[GGA-PBEsol] La₄P₄SeS₃ in Pmn2₁, #31: unit cell volume = 543.5 Å³, number of formula units Z = 2